First-principles data

## ScTi5Ga6 in C2/m
r²SCAN results
Sc 3d contribution to N(EF) in states per eV per Sc atom: 0.53
Ti 3d contribution to N(EF) in states per eV per Ti atom: 1.04
Ga 4s contribution to N(EF) in states per eV per Ga atom: 0.020
Ga 4p contribution to N(EF) in states per eV per Ga atom: 0.15